Computed values

## LaY2Co4Pb2 intermetallic (C2/m, No. 12), constrained to the LaY2Co4Ga2 lattice
PBEsol+DMFT results
electronic specific heat coefficient Cel/T: 32.427 mJ/(mol K²)

## titanium chromium phosphide TiCrP (P-62m, No. 189)
DFT-r2SCAN results
vibrational entropy S_vib at T = 50 K: 1.5 J/(mol K)
vibrational entropy S_vib at T = 100 K: 10.5 J/(mol K)
vibrational entropy S_vib at T = 200 K: 37.5 J/(mol K)
vibrational entropy S_vib at T = 298 K: 60.9 J/(mol K)
vibrational entropy S_vib at T = 600 K: 108.6 J/(mol K)
vibrational entropy S_vib at T = 1000 K: 145.8 J/(mol K)

## BaAl2 intermetallic (Imma, No. 74)
DFT-r2SCAN results
energy above the hull (EAH): 8 meV per atom
E_coh: 3.36 eV atom⁻¹
DOS(EF): 0.11 per eV per atom
unrenormalised electronic heat capacity coefficient: 0.78 mJ/(mol K²)
mass density: 3.89 g/cc

## Rb3Y2ThS6 (C2/m)
r2SCAN+rVV10 results
energy above the hull (EAH): 26 meV per atom
E_coh: 5.09 eV atom⁻¹
DOS(EF): 0.36 per eV per atom
unrenormalised electronic heat capacity coefficient: 10.1 mJ/(mol K²)
mass density: 4.34 g/cc
DFT+SOC formation energy: -2.090 eV atom⁻¹

## HfGeO4 (I41/amd)
PET-OMAD-S (machine-learned potential) results
mean linear thermal expansivity at 300 K: 2.888 ppm/°C
mode-averaged Grüneisen parameter at T = 300 K: 0.678
heat capacity Cp at 300 K: 110.64 J/(mol K)
S_298.15: 110.88 J/(mol K)

## scandium germanide ScGe3 (Pm-3m, No. 221)
DFT-r2SCAN results
energy above the hull (EAH): 227 meV per atom
E_coh: 4.14 eV atom⁻¹
DOS(EF): 0.55 per eV per atom
unrenormalised electronic heat capacity coefficient: 5.16 mJ/(mol K²)
mass density: 6.05 g/cc

## BaIn2Se4 (I422)
r2SCAN+rVV10 results
vibrational entropy S_vib at T = 50 K: 55.3 J/(mol K)
vibrational entropy S_vib at T = 100 K: 130.2 J/(mol K)
vibrational entropy S_vib at T = 200 K: 233.1 J/(mol K)
vibrational entropy S_vib at T = 298 K: 298.9 J/(mol K)
vibrational entropy S_vib at T = 600 K: 418.6 J/(mol K)
vibrational entropy S_vib at T = 1000 K: 507.5 J/(mol K)

## cesium samarium copper selenide CsSm2CuSe4 (Cmcm, No. 63)
r2SCAN+rVV10 results
Cv(50 K): 91.2 J/(mol K)
Cv(100 K): 155.2 J/(mol K)
Cv(200 K): 186.4 J/(mol K)
Cv(298 K): 193.6 J/(mol K)
Cv(600 K): 197.6 J/(mol K)
Cv(1000 K): 199.2 J/(mol K)

## iron gallium iridium oxide FeGaIrO6 (P-31c, No. 163)
r2SCAN+U results
vibrational entropy S_vib at T = 50 K: 7.2 J/(mol K)
vibrational entropy S_vib at T = 100 K: 32.4 J/(mol K)
vibrational entropy S_vib at T = 200 K: 96.3 J/(mol K)
vibrational entropy S_vib at T = 298 K: 155.7 J/(mol K)
vibrational entropy S_vib at T = 600 K: 288.0 J/(mol K)
vibrational entropy S_vib at T = 1000 K: 396.9 J/(mol K)

## Pt4Sr2Ge3Sb (P-4m2, No. 115)
DFT-r2SCAN results
energy above the hull (EAH): 31 meV per atom
E_coh: 4.88 eV atom⁻¹
DOS(EF): 0.44 per eV per atom
unrenormalised electronic heat capacity coefficient: 10.4 mJ/(mol K²)
mass density: 10.42 g/cc
DFT+SOC formation energy: -0.805 eV atom⁻¹

## ZrCoBe (Pnma)
r2SCAN, harmonic, at constant volume results
isochoric heat capacity at 298 K from r2SCAN harmonic lattice dynamics: 63.9 J/(mol K)

## Sn0.12Ge0.16Se0.72 glass
r2SCAN+rVV10 results
remark: a learned potential made the glass
vibrational contribution to the entropy at 300 K: 5.03 k_B per atom
zero-point energy (ZPE): 26.5 meV per atom